Computed values

F₆K₂Ti (P6₃mc, no. 186) | DFT-r2SCAN | B0 28 GPa
Cu contact to BAs (110) | DFT-r2SCAN | interface energy 1.46 J/m^2